First-principles data

1. orthorhombic MgPt2Al2 [Pmmn, no. 59]: PET-MAD-S 1.6 (machine-learned potential) cell volume 166.6 Å³, number of formula units Z 2, volume per atom 16.66 Å³
2. trigonal HfNbInC [P-3m1, no. 164]: PBEsol cell volume (Z = 2) 130.5 Å³
3. B2 CaCd: r²SCAN cell volume 55.50 Å³, number of formula units Z 1
4. Pb3V4O3F19 [Cc]: r2SCAN+U cell volume 1615 Å³, number of atoms in the cell 116, volume per atom 13.92 Å³
5. orthorhombic Ti3Pt2NiGe3 [Imm2, no. 44]: MACE-MPA-0 (machine-learned potential) cell volume 309.0 Å³, number of formula units Z 2, volume per atom 17.17 Å³
6. rhombohedral BiOF [R-3m, no. 166]: rVV10 cell volume (hexagonal axes) 285.0 Å³, number of atoms in the cell 18, volume per atom 15.83 Å³
7. Ir2Ru [Immm]: LDA cell volume 81.06 Å³, number of atoms in the cell 6, volume per atom 13.51 Å³
8. Cs2KSbF6 [Fm-3m]: PET-OMat-S (machine-learned potential) cell volume 897.3 Å³, number of atoms in the cell 40
9. rhombohedral Ga7N5As2 [R3m, no. 160]: PBEsol cell volume (hexagonal axes, 42 atoms) 599.3 Å³
10. monoclinic ZrTiSiGe [Pm, no. 6]: PET-OMat-S (machine-learned potential) cell volume 136.4 Å³, number of formula units Z 2
11. cubic Cs2NaBiCl6 [Fm-3m, no. 225]: r2SCAN+rVV10 cell volume (40 atoms) 1248 Å³
12. L12 Sc3In: optPBE-vdW cell volume (4 atoms) 92.46 Å³
13. trigonal BaAlSb2O8 [P-3m1, no. 164]: HSE06 cell volume (Z = 1) 198.4 Å³
14. trigonal Ti3NbGa2N2 [P3m1, no. 156]: r²SCAN cell volume 105.4 Å³, number of atoms in the cell 8
15. FeCoB2 [Amm2]: SevenNet-0 (machine-learned potential) cell volume 62.87 Å³, number of formula units Z 2, volume per atom 7.858 Å³
16. cubic CrAl12 [Im-3, no. 204]: r²SCAN cell volume (Z = 2) 414.1 Å³
17. orthorhombic RbNaLiH3 [Imm2, no. 44]: r²SCAN cell volume (Z = 2) 190.8 Å³
18. triclinic AgCaAlTe3 [P1, no. 1]: r²SCAN cell volume (6 atoms) 189.9 Å³, volume per atom 31.64 Å³
19. orthorhombic TiV2C3 [Immm, no. 71]: PBEsol cell volume 109.1 Å³, number of atoms in the cell 12
20. tetragonal Mg24Zn7CrTe32 [P-42m, no. 111]: r2SCAN+rVV10 cell volume 2056 Å³, number of formula units Z 1
21. triclinic Mn2FeMoO6 [P1, no. 1]: r2SCAN+U cell volume 110.3 Å³, number of atoms in the cell 10
22. orthorhombic Li2BaSn [Pmmn, no. 59]: PBE cell volume 228.4 Å³, number of atoms in the cell 8, volume per atom 28.55 Å³
23. Pt10PbGeP2 [I4/mmm]: r²SCAN cell volume (28 atoms) 445.0 Å³
24. Sc2AlAs3 [P-6m2]: PBEsol cell volume 118.5 Å³, number of formula units Z 1, volume per atom 19.75 Å³
25. hexagonal NbO [P-6m2, no. 187]: PBE cell volume 22.62 Å³, number of atoms in the cell 2
26. monoclinic Rb3Pa2NpTe6 [C2/m, no. 12]: r2SCAN+rVV10 cell volume (Z = 2) 903.4 Å³, volume per atom 37.64 Å³
27. hexagonal WMoS4 [P-6m2, no. 187]: PBE+D3(BJ) cell volume 104.0 Å³, number of formula units Z 1
28. monoclinic CuFeO(SO4) [C2/c, no. 15]: r2SCAN+U cell volume 359.4 Å³, number of formula units Z 4, volume per atom 11.23 Å³
29. GaAs: MS2 cell volume (8 atoms) 179.9 Å³
30. tetragonal SnZrO3 [P4mm, no. 99]: MACE-MPA-0 (machine-learned potential) cell volume (5 atoms) 76.04 Å³
31. trigonal InGa7Se7S [P3m1, no. 156]: PET-OMAD-S+D3(BJ) (machine-learned potential) cell volume 369.4 Å³, number of formula units Z 1, volume per atom 23.08 Å³
32. monoclinic SnGeO4 [P21/c, no. 14]: PBE cell volume 133.5 Å³, number of formula units Z 2